Computed values

crystal  symmetry  system  functional  remark  result
orthorhombic K$_2$HgBr$_2$Cl$_2$  Pbam  -  r2SCAN+rVV10  -  energy above the convex hull 2 meV/atom; cohesive energy 2.71 eV/atom; volumetric mass density 4.01 g/cm3; formation energy E$_f$ calculated with spin–orbit coupling (SOC) -1.536 eV/atom
rhombohedral Sc$_3$O$_2$S$_2$  R-3m  -  r2SCAN  -  volumetric mass density 3.70 g/cm3; ΔE vs. competing phases 49 meV/atom; cohesive energy 6.31 eV/atom; electronic DOS g(E$_F$) 0.41 per eV per atom
Rb2PtC2  P-3m1  -  r2SCAN  -  modulus of rigidity (G) 17.6 GPa; modulus of elasticity 46.2 GPa; Poisson coefficient 0.31; volumetric mass density 4.93 g/cm3; bulk modulus of elasticity 28.1 GPa; Ranganathan–Ostoja-Starzewski anisotropy index 16
Ag$_2$ZnSnS$_4$(001) (I-42m) deposited on WO$_3$(001) (P4/nmm)  -  -  r2SCAN+rVV10 with HSE06 band edges  -  valence band discontinuity ΔE$_v$ (positive if higher in Ag$_2$ZnSnS$_4$) 1.71 eV; conduction band discontinuity ΔE$_c$ (positive if higher in Ag$_2$ZnSnS$_4$) 1.38 eV
tetragonal YV$_2$Ru$_2$  I4/mmm  -  r2SCAN  -  number of 4d electrons per yttrium atom in filled states 2.0; centre of gravity of the occupied Y 4d states with respect to the Fermi energy -2.19 eV; number of 3d electrons per vanadium atom in filled states 3.8; centre of gravity of the occupied V 3d states with respect to the Fermi energy -2.02 eV; number of 4d electrons per ruthenium atom in filled states 7.4; centre of gravity of the occupied Ru 4d states with respect to the Fermi energy -2.80 eV
C40 TaGe2  P6422  -  r2SCAN  without LO-TO splitting  ω$_{max}$(Γ) 252 cm^-1
monoclinic C$_5$H$_{10}$N$_2$O$_6$  P2$_1$  -  r2SCAN+rVV10  -  B/G 3.63; longitudinal wave velocity 3.69 km s⁻¹; shear-wave speed c$_s$ 1.65 km s⁻¹; Debye-averaged speed of sound 1.87 km s⁻¹; θ$_D$ 272 K; minimum lattice thermal conductivity κ$_{min}$ 0.93 W/m·K
U2N3  Ia-3  -  r2SCAN  -  DOS at E$_F$ 0.74 per eV per atom
amorphous Hf0.8Ti0.2O1.71N0.19 on GaN  -  -  r2SCAN with hybrid band edges  a learned potential made the glass  valence band discontinuity ΔE$_v$ (positive if higher in GaN) 0.595 eV
tetragonal Cu$_2$GaBS$_4$  I-4  free carriers (electrons)  HSE06 with spin–orbit coupling  -  thermopower S with 1e+18 carriers/cm³ at 600 K -582 μV K⁻¹; thermopower S with 1e+19 carriers/cm³ at 600 K -388 μV K⁻¹; thermopower S with 1e+20 carriers/cm³ at 600 K -222 μV K⁻¹; thermopower S with 1e+21 carriers/cm³ at 600 K -101 μV K⁻¹
(110)-oriented cubic MnTiF$_6$ surface  Fm-3m  top layer 2 F, then MnTiF$_2$  r2SCAN+U  -  outward relaxation of surface F atoms relative to the slab center -0.02 Å
UCrO4  P21/c  (001) surface, 5.3 Å film  HSE06  doubtful  calculated band gap E$_g$ 2.90 eV
ScAu2In  Fm-3m  -  r2SCAN  metallic, and in good metals electrons carry most of the heat  electronic part of the thermal conductivity at 300 K derived from the electrical resistivity via the W–F law 32 W/m·K; B/G 4.61; longitudinal wave velocity 3.54 km s⁻¹; shear-wave speed c$_s$ 1.45 km s⁻¹; Debye-averaged speed of sound 1.64 km s⁻¹; θ$_D$ 183 K; minimum lattice thermal conductivity κ$_{min}$ 0.50 W/m·K
orthorhombic EuCuSn$_2$  Cmcm  -  r2SCAN  -  mean Eu Bader volume 21.8 Å3; mean Cu Bader volume 17.6 Å3; mean Sn Bader volume 29.1 Å3
rhombohedral CaGa$_2$As$_2$  R-3m  -  r2SCAN with HSE06 band edges  -  p-type Fermi-level pinning energy relative to the valence band maximum -1.61 eV; n-type pinning energy below the conduction band minimum 0.27 eV
(10-1)-oriented monoclinic Lu$_6$Ge$_4$O$_{17}$ surface  P2/c  top layer O, then Ge and Lu  r2SCAN  -  position of filled surface states above the valence band edge 0.59 eV; empty surface state depth below E$_C$ 0.27 eV; mean in-plane tensile surface stress 0.8 N/m
monoclinic CsZr$_2$Br$_9$  P2/c  -  r2SCAN+rVV10  -  formation energy -1.71 eV/atom
orthorhombic SiS  Cmc2$_1$  -  r2SCAN with spin–orbit coupling  The undoped crystal's own electrons and holes change the coefficient by 10 μV/K or more up to 10¹⁹ per cm³ at 600 K and up to 10¹⁹ at 900 K, and the second set's often at heavier doping and lower temperature too. Those values, of which some even have their sign reversed, hang on the gap, and on giving electrons and holes the same relaxation time. r2SCAN usually makes a gap too narrow. HSE06 gives these bands a gap of 0.83 eV  thermopower S (undoped, T = 300 K) -111 μV K⁻¹; thermopower S (undoped, T = 600 K) -79 μV K⁻¹; thermopower S (undoped, T = 900 K) -70 μV K⁻¹
F-43m GaAs(100) on I-4 Cu2ZnSnS4(100)  -  -  r2SCAN+rVV10  -  shortest distance across the interface 2.32 Å
Rh2AlSi2  P-3m1  -  r2SCAN  -  minimum optical phonon frequency ω$_{min}$ at the Γ point (imaginary modes negative) 157.5 cm^-1
tetragonal ordered AlP$_{0.4}$Sb$_{0.6}$  I-4m2  -  SevenNet-l3i5 (machine-learned potential)  -  polycrystalline shear modulus in the Voigt-Reuss-Hill approximation 26.42 GPa; Hill-averaged Young's modulus 69.17 GPa; elastic stiffness constant C$_{11}$ 96.58 GPa; elastic stiffness constant C$_{12}$ 36.97 GPa; elastic stiffness constant C$_{13}$ 47.61 GPa; elastic stiffness constant C$_{33}$ 85.80 GPa
trigonal PbSiC  P-3m1  -  HSE12s  -  volume per atom 21.3 Å^3/atom
monoclinic Sr$_3$Cu$_3$Si  C2/m  -  r2SCAN  -  plasma frequency 2.41 eV; Fermi-surface rms average of v$_F$ 3.57 ×10⁵ m/s; ρλ 32.8 ×10⁻¹⁶ Ω m²; ħω_p,min 1.49 eV; maximum plasma energy ħω_p 2.81 eV; ρλ along the most favorable axis 25.3 ×10⁻¹⁶ Ω m²
AuAs4  P21/c  -  r2SCAN  -  unscreened free-electron (Drude) plasma energy 3.02 eV; lowest bare plasma energy over all polarisations 2.59 eV; lowest bulk plasmon energy 17.63 eV; absorptance averaged over the solar spectrum in the opaque limit 54 %; luminous transmittance of a 10 nm thick film 28 %; spectral width of the hyperbolic regime 0.00 eV